{"compound": "CuZn2GaS4", "space_group": "I-42m, tetragonal", "system": "substitutional silicon on the gallium site (Si_Ga), growth conditions giving the lowest defect formation energy", "method": "r²SCAN with HSE06 band edges", "formation energy for E_F in the middle of the band gap [eV]": 0.55}
{"compound": "RbZn2(BO3)Cl2", "space_group": "R32, rhombohedral", "system": "substitutional lithium on the zinc site (Li_Zn), growth conditions giving the lowest defect formation energy", "method": "r²SCAN with HSE06 band edges", "remark": "further charges may be stable", "formation energy for E_F in the middle of the band gap [eV]": 0.53}
{"compound": "HgCd3Te4", "space_group": "P-43m, cubic", "system": "missing cadmium atom (v_Cd), growth conditions giving the lowest defect formation energy", "method": "r²SCAN+rVV10 with HSE06 band edges", "remark": "further charges may be stable", "formation energy for E_F in the middle of the band gap [eV]": 1.13}
{"compound": "YScO3", "space_group": "Pnma, orthorhombic", "system": "hydrogen interstitial (H_i), growth conditions giving the lowest defect formation energy", "method": "r²SCAN with HSE06 band edges", "remark": "further charges may be stable", "formation energy for E_F in the middle of the band gap [eV]": 1.42}
{"compound": "AgBi3O2(PO4)2", "space_group": "P1", "system": "Pm on Bi's site, site 1a at 0.43 0.19 0.73, in equilibrium with the phases into which the crystal would decompose", "method": "r²SCAN with HSE06 band edges", "remark": "further charges may be stable", "formation energy for E_F in the middle of the band gap [eV]": 0.30}
{"compound": "rhombohedral LaAlO3", "space_group": "R-3c", "system": "Al vacancy, in the growth that favours it most", "method": "r²SCAN with HSE06 band edges", "remark": "further charges may be stable", "formation energy for E_F in the middle of the band gap [eV]": 1.04}
{"compound": "Rb2MoO2F4", "space_group": "Ama2, orthorhombic", "system": "fluorine interstitial (F_i), growth conditions giving the lowest defect formation energy", "method": "r²SCAN with HSE06 band edges", "formation energy for E_F in the middle of the band gap [eV]": 1.96}
{"compound": "Ag8GeS6", "space_group": "Pna21", "system": "S on Ge's site, in the growth that favours it most", "method": "r²SCAN with HSE06 band edges", "remark": "further charges may be stable", "formation energy for E_F in the middle of the band gap [eV]": 1.57}
{"compound": "RbMgAsI6", "space_group": "P312, trigonal", "system": "substitutional germanium on the arsenic site (Ge_As), host decomposition products as atomic reservoirs", "method": "r²SCAN+rVV10 with HSE06 band edges", "formation energy for E_F in the middle of the band gap [eV]": 0.17}
{"compound": "Sr2ScSbO6", "space_group": "P21/c", "system": "Li on Sr's site, in the growth that favours it most", "method": "r²SCAN with HSE06 band edges", "formation energy for E_F in the middle of the band gap [eV]": 0.34}
{"compound": "α-ZnP2", "system": "substitutional oxygen on the phosphorus site (O_P), Wyckoff position 8b at (0.01, 0.02, 0.37), most favourable chemical potential limit for the defect", "method": "r²SCAN with HSE06 band edges", "formation energy for E_F in the middle of the band gap [eV]": 2.44}
{"compound": "InGaN2", "space_group": "Pmc2_1, orthorhombic", "system": "missing nitrogen atom (v_N), 2b lattice site, (x, y, z) = (0.5, 0.36, 0.14), host decomposition phases as chemical reservoirs", "method": "r²SCAN with HSE06 band edges", "remark": "further charges may be stable", "formation energy for E_F in the middle of the band gap [eV]": 0.76}
{"compound": "AgAlSiSe4", "space_group": "I-4", "system": "interstitial H, in the growth that favours it most", "method": "r²SCAN+rVV10 with HSE06 band edges", "formation energy for E_F in the middle of the band gap [eV]": 1.94}
{"compound": "BaAgAs", "space_group": "P6_3/mmc, hexagonal", "system": "substitutional lanthanum on the barium site (La_Ba), growth conditions giving the lowest defect formation energy", "method": "r²SCAN+rVV10 with HSE06 band edges", "formation energy for E_F in the middle of the band gap [eV]": 0.93}
{"compound": "RbPaS3", "space_group": "Pm-3m, cubic", "system": "substitutional nitrogen on the sulfur site (N_S), growth conditions giving the lowest defect formation energy", "method": "r²SCAN+rVV10 with HSE06 band edges", "formation energy for E_F in the middle of the band gap [eV]": 1.58}
{"compound": "Be2Sn2As3P", "space_group": "C2", "system": "interstitial H, in the growth that favours it most", "method": "r²SCAN with HSE06 band edges", "formation energy for E_F in the middle of the band gap [eV]": 1.84}